r²SCAN+rVV10 run on C15H13ClN4O4 (space group P-1) finished: energy spacing of the two uppermost valence bands = 0.13 eV